First-principles data

C₁₆H₁₈ClNO (space group P1̄, triclinic) | r2SCAN+rVV10 | quadrupole coupling size (N): 3.93 MHz | highest NQR line (N): 3.06 MHz | field gradient Vzz (Cl): 34.7 ×10²¹ V/m² | field gradient's asymmetry (Cl): 0.09 | quadrupole coupling size (Cl): 68.6 MHz | highest NQR line (Cl): 34.4 MHz
GaHfIr₂ (space group P4/mmm, tetragonal) | r2SCAN | quadrupole coupling size (Ga): 10.2 MHz | highest NQR line (Ga): 5.10 MHz
CsH₆LiOs (space group Cm, monoclinic) | r2SCAN | quadrupole coupling size (Li): 0.201 MHz | highest NQR line (Li): 0.108 MHz
AlSb₂Ti₅ (space group I4/mcm, tetragonal) | r2SCAN | quadrupole coupling size (Sb): 162 MHz | highest NQR line (Sb): 43.8 MHz
Li₂O₇P₂Sr (space group R32, rhombohedral) | r2SCAN | quadrupole coupling size (Sr): 36.5 MHz | highest NQR line (Sr): 6.09 MHz | field gradient Vzz (P): 6.62 ×10²¹ V/m² | field gradient's asymmetry (P): 0.00
La₂ScTe₆Tl₃ (space group C2/m, monoclinic) | r2SCAN+rVV10 | quadrupole coupling size (Sc): 3.57 MHz | highest NQR line (Sc): 0.701 MHz
LaN₃Ni (space group Cmmm, orthorhombic) | r2SCAN | quadrupole coupling size (Ni): 7.30 MHz | highest NQR line (Ni): 3.65 MHz
EuLi₂Se₄Si (space group I4̄2m, tetragonal) | r2SCAN | quadrupole coupling size (Eu): 63.2 MHz | highest NQR line (Eu): 19.0 MHz | field gradient Vzz (Si): 0.36 ×10²¹ V/m² | field gradient's asymmetry (Si): 0.00 | field gradient Vzz (Se): 26.0 ×10²¹ V/m² | field gradient's asymmetry (Se): 0.20